First-principles data

HSE06 predicts that Fe on Ta's site in amorphous Ta2O5 (mean over sites) (remark: this method failed its lab check; a learned potential made the glass; only 3 of 6 sites gave a value) has an effective correlation energy U for charge state -1 of 0.30 eV.
HSE06 gives interstitial N in amorphous La2Si2O7 (averaged over sites) (remark: this method failed its lab check; a learned potential made the glass) an effective correlation energy U for charge state 0 of 0.45 eV, an effective correlation energy U for charge state -1 of 0.68 eV and an effective correlation energy U for charge state -2 of -1.03 eV.